According to r2SCAN, L21 Ru2HfSn has a wavelength (dip in reflectance) of 480 nm and a reflectance (dip in reflectance) of 41 %.
According to r2SCAN, ZrTaNb2 (space group Fm-3m) has a wavelength (dip in reflectance) of 540 nm and a reflectance (dip in reflectance) of 40 %.
According to r2SCAN, Sr3Zn4Al4 (space group I-43m) has a wavelength (dip in reflectance) of 450 nm and a reflectance (dip in reflectance) of 54 %.
At the r2SCAN level, SrMg4Ir2 (space group P4_2/mnm) shows a wavelength (dip in reflectance) of 450 nm and a reflectance (dip in reflectance) of 55 %.